Calculated properties

With HSE06, we obtain for a neutral Pt vacancy (site 3 of 3) in Ca2Pt4Ga3Al (space group P-4m2) (30-atom cell, from the pure elements) (remark: doubtful: it includes the strain energy of another functional's geometry) a formation energy of 2.9 eV.

With r2SCAN, we obtain for a neutral niobium-site vacancy in A15 Nb<sub>3</sub>Ge (space group Pm-3n) (Nb-rich limit) a formation energy of 1.8 eV.

Calculations on a neutral indium-site vacancy (site 5 of 7) in triclinic ordered In<sub>0.875</sub>Ga<sub>0.125</sub>Se<sub>0.75</sub>S<sub>0.25</sub> (space group P1) (relative to the pure elements, supercell of 32 atoms) with HSE06+D3(BJ) (remark: doubtful: it includes the strain energy of another functional's geometry) yield a formation energy of 3.0 eV.

With r2SCAN, we obtain for a neutral Ge vacancy (4-fold site) in La2HfRh4Ge3 (space group P-4m2) (30-atom cell, from the pure elements) a formation energy of 3.0 eV.